Ca2CdSi [Fm-3m] / r²SCAN / cell volume: 398.8 Å³ / number of formula units Z: 4